Computed values

[PBEsol+DMFT] Ga2O2Ti5Zr (space group Amm2), cell parameters taken from Hf5ZrGa2O2: Sommerfeld coefficient γ = 20.85 mJ/(mol K²)
[r2SCAN] Ca3Rh6Si5 (space group Pmmn): energy above hull (E_hull) = 69 meV/atom, cohesive energy = 5.37 eV/atom, DOS at the Fermi level = 0.32 per eV per atom, unrenormalised electronic heat capacity coefficient = 10.5 mJ/(mol K²), mass density = 6.11 g/cm3
[PBEsol+DMFT] AsCNbZr (space group P63mc): Sommerfeld coefficient γ = 1.520 mJ/(mol K²)
[r2SCAN] ScZrAs2 (space group P4/mmm): energy above hull (E_hull) = 16 meV/atom, cohesive energy = 5.32 eV/atom, DOS at the Fermi level = 0.36 per eV per atom, unrenormalised electronic heat capacity coefficient = 3.44 mJ/(mol K²), mass density = 5.84 g/cm3
[r2SCAN+rVV10] InP2S6 (space group R3): energy above hull (E_hull) = 91 meV/atom, cohesive energy = 3.47 eV/atom, DOS at the Fermi level = 0.57 per eV per atom, unrenormalised electronic heat capacity coefficient = 12.06 mJ/(mol K²), mass density = 3.00 g/cm3
[r2SCAN] Al3Au4Sr2Zn (space group P-4m2): energy above hull (E_hull) = 12 meV/atom, cohesive energy = 3.61 eV/atom, DOS at the Fermi level = 0.48 per eV per atom, unrenormalised electronic heat capacity coefficient = 11.2 mJ/(mol K²), mass density = 8.65 g/cm3, spin-orbit-corrected formation energy per atom = -0.678 eV/atom
[r2SCAN] AlBaN7O2Si5 (space group P1): C_v(50 K) = 30 J/(mol K), C_v(100 K) = 75 J/(mol K), C_v(200 K) = 165 J/(mol K), C_v(298 K) = 234 J/(mol K), C_v(600 K) = 336 J/(mol K), C_v(1000 K) = 373 J/(mol K)
[r2SCAN] Ag3Al4 (space group I4mm): energy above hull (E_hull) = 28 meV/atom, cohesive energy = 3.29 eV/atom, DOS at the Fermi level = 0.30 per eV per atom, unrenormalised electronic heat capacity coefficient = 5.04 mJ/(mol K²), mass density = 6.25 g/cm3